formula	space group	functional	volume-normalized absorption cross section of a small nanosphere in water (400–700 nm) [μm²/μm³]	volume-normalized absorption cross section of a small nanosphere in water (700–1350 nm) [μm²/μm³]
SrCu2GeSi	I4mm	r2SCAN meta-GGA	18	11
monoclinic IrRu<sub>2</sub>Ni<sub>2</sub>	No. 11	r2SCAN meta-GGA	7.0	2.2
tetragonal In<sub>3</sub>AgMg<sub>12</sub>	No. 123	r2SCAN meta-GGA	7.5	1.6
rhombohedral GaRu<sub>4</sub>Mn<sub>2</sub>Ge	No. 166	r2SCAN meta-GGA	9.2	3.5
orthorhombic Au<sub>2</sub>PdSr<sub>3</sub>	No. 65	r2SCAN meta-GGA	32	11
trigonal Mo<sub>4</sub>W<sub>3</sub>Nb<sub>2</sub>	No. 164	r2SCAN meta-GGA	10	3.9
rhombohedral MgY<sub>3</sub>Sr<sub>3</sub>S<sub>8</sub>	No. 166	r2SCAN+rVV10	1.0	5.6
orthorhombic GaPd<sub>3</sub>As	No. 26	r2SCAN meta-GGA	18	5.0
tetragonal BiPd<sub>2</sub>La<sub>2</sub>	No. 127	r2SCAN+rVV10	14	5.7
orthorhombic Ir<sub>5</sub>MoHf<sub>6</sub>	No. 65	r2SCAN meta-GGA	12	6.8
orthorhombic Ti<sub>2</sub>ZrAs	No. 63	r2SCAN meta-GGA	13	5.0
tetragonal Co<sub>2</sub>HfB<sub>2</sub>	No. 139	r2SCAN meta-GGA	18	4.3
hexagonal Pb<sub>3</sub>Th<sub>5</sub>	No. 193	r2SCAN meta-GGA	15	4.4
tetragonal Zn<sub>4</sub>Pd<sub>3</sub>Ni	No. 139	r2SCAN meta-GGA	25	5.5
orthorhombic Ti<sub>4</sub>CN<sub>2</sub>	No. 63	r2SCAN meta-GGA	19	4.7
Ag7In2Ga2	C2/m	r2SCAN meta-GGA	12	2.5